DFT results

NaZr3N4 [R-3m] by DFT-r2SCAN => volume per atom 12.7 Å³ per atom
tetragonal KSb$_4$F$_{13}$ [#82] by DFT-r2SCAN => refractive index n$_⊥$ for polarisation normal to c 1.605, refractive index for polarisation parallel to the c-axis 1.611
orthorhombic CaPdO$_3$ [#63] by DFT-r2SCAN => electron band mass 1.30 mₑ
monoclinic MgSiO$_3$ [#12] by PET-OMAD-S+D3(BJ) (machine-learned potential) => K$_0$ 143 GPa; vs measured: MgSiO3 (low-pressure clinoenstatite): bulk modulus = 111.1 GPa (300 K, isothermal)
hexagonal Pd$_6$Ge$_2$As [#189] by DFT-r2SCAN => theoretical E$_{gap}$ 0.00 eV
orthorhombic Ba$_3$Ga$_2$Ge$_2$ [#71] by DFT-r2SCAN => theoretical E$_{gap}$ 0.00 eV
orthorhombic NiFeHfO$_5$ [#59] by r²SCAN+U => ρ$_{calc}$ 7.27 g/cm^3, signed distance to the hull of all other phases (positive above) 201 meV/atom
NaSbTeS [R3m] by r²SCAN+rVV10 => Sb quadrupolar coupling constant C$_Q$ (absolute value) 2.56 MHz, position of the highest-frequency peak in the antimony NQR spectrum 0.767 MHz, principal EFG component V$_{zz}$ at the Te site 3.26 ×10²¹ V/m², electric field gradient asymmetry η at the tellurium nucleus 0.00, principal EFG component V$_{zz}$ at the S site -2.08 ×10²¹ V/m², electric field gradient asymmetry η at the sulfur nucleus 0.00
monoclinic Bi$_5$SbS$_3$Te$_6$ [#8], 2D form, 2 ML by r²SCAN+D3(BJ) => cleavage energy 0.30 J/m²
hexagonal MgTi$_4$SnC$_2$ [#187] by PET-OMat-S (machine-learned potential) => softest optical mode frequency at q = 0 (negative if unstable) 71.92 cm⁻¹
palladium diarsenide (100) on tin monoxide (001) by r²SCAN+rVV10 => minimum interfacial distance 2.58 angstrom, interfacial dipole 1.14 eV
orthorhombic RbPbMoF$_6$ [#74] by r²SCAN+U => local magnetic moment on Mo 1.71 μ_B
monoclinic Ta$_5$Pt [#12] by DFT-r2SCAN => shear modulus 82.3 GPa, modulus of elasticity 220 GPa, Poisson's ratio 0.34, ρ$_{calc}$ 17.4 g/cm^3, B 226 GPa, universal anisotropy factor A$_U$ 0.15
triclinic C$_9$H$_{13}$N$_5$S$_2$ [#2] by r²SCAN+rVV10 => formation energy -0.10 eV per atom
tetragonal Ir$_2$MnGa [#123] by DFT-r2SCAN => occupation n_4p per Ga atom 2.3, centroid of the occupied Ga 4p PDOS (E$_F$ = 0) -5.02 eV
trigonal Bi$_{10}$MnTe$_7$ [#164] by r²SCAN+rVV10 => exfoliation energy 27.3 meV Å⁻², E$_{exf}$ (no vdW term) 10.5 meV Å⁻²